Crystal, Symmetry, System, Method, Remark, Result
Ba2Ta2O7, C2/m, electrons, HSE06+SOC, -, thermopower at 300 K for a doping level of 1e+18 cm⁻³ -414 μV K⁻¹; thermopower at 300 K for a doping level of 1e+19 cm⁻³ -222 μV K⁻¹; thermopower at 300 K for a doping level of 1e+20 cm⁻³ -73 μV K⁻¹
CaF2, Pnma, electrons, r2SCAN+SOC, -, thermopower at 300 K for a doping level of 1e+18 cm⁻³ -446 μV K⁻¹; thermopower at 300 K for a doping level of 1e+19 cm⁻³ -258 μV K⁻¹; thermopower at 300 K for a doping level of 1e+20 cm⁻³ -128 μV K⁻¹; thermopower at 300 K for a doping level of 1e+21 cm⁻³ -46 μV K⁻¹
Cu₂RbTaTe₄, Ama2, p-type carriers, HSE06+SOC, -, thermopower at 300 K for a doping level of 1e+18 cm⁻³ 515 μV K⁻¹; thermopower at 300 K for a doping level of 1e+19 cm⁻³ 319 μV K⁻¹; thermopower at 300 K for a doping level of 1e+20 cm⁻³ 143 μV K⁻¹; thermopower at 300 K for a doping level of 1e+21 cm⁻³ 47 μV K⁻¹
Na₅NpO₆, C2/m, n-type carriers, HSE06+SOC, "The electrons are so heavy that they may hop rather than move in bands, which the calculation assumes", thermopower at 300 K for a doping level of 1e+18 cm⁻³ -815 μV K⁻¹; thermopower at 300 K for a doping level of 1e+19 cm⁻³ -617 μV K⁻¹